Computed values

formula	symmetry	theory	result
NpAsTe	P4/nmm	OFR2	unit cell volume (6 atoms) 147.0 Å³
Ba$_{6}$Bi$_{3}$P	P2$_{1}$/c	r2SCAN+rVV10	conventional cell volume 926.6 Å³; number of atoms in the cell 20
RbInS$_{2}$	I4/mcm	r2SCAN	conventional cell volume 442.6 Å³; number of atoms in the cell 16; volume per atom 27.66 Å³
KNa$_{3}$Cu$_{2}$As$_{2}$	Pm	HSE06	volume of the unit cell 184.9 Å³; number of formula units Z 1
RbY$_{7}$Te$_{20}$	Cmcm	r2SCAN+rVV10	volume of the unit cell 3585 Å³; number of formula units Z 4; volume per atom 32.01 Å³
ErRuAsO	P4/nmm	r2SCAN	cell volume V (8 atoms) 127.4 Å³
NbRuRhGa	F-43m	HSE06	cell volume 233.5 Å³; number of atoms in the cell 16
BaCaPd2	Amm2	r2SCAN	volume of the conventional unit cell 216.0 Å³; number of atoms in the cell 8
Al$_{7}$P$_{2}$As$_{3}$N$_{2}$	R3m	r2SCAN	unit-cell volume (hexagonal axes, Z = 3) 771.5 Å³
Co7Al	Im-3m	r2SCAN	unit cell volume (Z = 2) 179.5 Å³; volume per atom 11.22 Å³
BaPtGe	P213	r2SCAN	unit cell volume 313.1 Å³; number of atoms in the cell 12
CaCdOSe	P6$_{3}$mc	SG4	unit cell volume (Z = 2) 165.1 Å³; volume per atom 20.63 Å³